DFT results

[PBE] ZnCuF4 in No. 140 (remark: another spin order may be lower): net moment per formula unit = 1.00 μB